r2SCAN run on W2MoSe2S4 (P3m1) (remark: signs depend on the cell's orientation) finished: second-order non-linear optical coefficient d33 = -4.47 pm/V, second-order non-linear optical coefficient d22 = 2.72 pm/V, second-order non-linear optical coefficient d31 = 2.15 pm/V
r2SCAN run on hexagonal Y-Mg-Rh-Al compound Y3Mg3Rh2Al (P-62m) finished: DOS at the Fermi level = 0.60 per eV per atom
HSE06 run on CsCdBr3 (P63/mmc), interstitial Cd (remark: further charges may be stable) finished: charge-state transition level (+1/+2) referenced to the VBM = 2.39 eV, charge-state transition level (+1/+2) under the CBM = 1.73 eV, charge-state transition level (0/+1) referenced to the VBM = 2.64 eV, donor ionization energy (0/+1) = 1.48 eV
SevenNet-l3i5 (machine-learned potential) run on orthorhombic Pt-Al-Ga compound Pt4AlGa (Pmc2_1) finished: Debye temperature from elastic constants = 211.1 K